DFT results

Crystal & Symmetry & Method & Result \\
\hline
CSn3 & Pmmn, orthorhombic & PET-OMat-S (machine-learned potential) & unit cell volume (Z = 2) 201.7 Å³ \\
SiGe & P63/mmc & PBEsol & unit cell volume 70.49 Å³; number of atoms in the cell 4; volume per atom 17.62 Å³ \\